- LaAuGa₂ [Cmcm]: r2SCAN meta-GGA abs(CQ) for Ga 5.63 MHz, highest nuclear quadrupole resonance frequency of gallium 2.82 MHz
- VMn₂NiP₂ [Pmc2₁], (010) surface plane, Mn-terminated, with P beneath: r2SCAN meta-GGA outward relaxation of surface Mn atoms relative to the slab center -0.10 Å
- Cs₂CdGeS₄ [Fddd]: r2SCAN+rVV10 principal EFG component Vzz at the Ge site -0.28 ×10²¹ V/m², EFG asymmetry parameter η at the Ge site 0.92, abs(CQ) for Ge 1.33 MHz, highest nuclear quadrupole resonance frequency of germanium 0.206 MHz, principal EFG component Vzz at the S site 12.6 ×10²¹ V/m², EFG asymmetry parameter η at the S site 0.72
- ordered ZnSe₀.₁₂₅Te₀.₈₇₅ [P3m1], -3% biaxial strain in the (10-10) plane: Stillinger-Weber (force field) minimum optical phonon frequency ω_min at the Γ point (imaginary modes negative) 23.30 cm-1
- HfZr₅Ni₃ [Fmmm]: r2SCAN meta-GGA formation energy -0.31 eV/atom
- Pb₃TeSe₂ [P3̄m1]: r2SCAN meta-GGA energy separation between the CBM and the opposite-spin conduction band edge 0.00 eV, vertical energy gap from the conduction band edge to the next band up 1.01 eV, closest approach in energy of the top valence band to the next lower band around the VBM 0.74 eV, minimum eigenvalue of the hole effective-mass tensor 0.15 m_e, mh* along the heaviest direction 0.16 m_e, splitting between the spin-up and spin-down valence band maxima 0.00 eV
- CaCu3Ni4O12 [Im-3], (301) surface: r2SCAN meta-GGA surface energy γ 1.50 J/m^2
- cesium tetrabromogallate [Pnma]: MS0 (remark: doubtful: it includes the strain energy of another functional's geometry) formation energy -1.41 eV/atom
- Rb₃Sc₂US₆ [C2/m]: r2SCAN+rVV10 absolute local spin moment on U including SOC 2.33 μ_B, total spin magnetic moment with spin-orbit coupling 2.86 μB per formula unit
- FeSi-type rhodium monogermanide: r2SCAN meta-GGA R at λ = 450 nm 54 %, R at λ = 550 nm 55 %, R at λ = 633 nm 46 %, R at λ = 650 nm 46 %
- ScMn₂Si₂ [I4/mmm]: r2SCAN+rVV10 calculated electronic band gap 0.00 eV
- ZnAlON [Pca2₁]: r2SCAN meta-GGA principal EFG component Vzz at the N site -1.24 ×10²¹ V/m², EFG asymmetry parameter η at the N site 0.48, abs(CQ) for N 0.614 MHz, highest nuclear quadrupole resonance frequency of nitrogen 0.534 MHz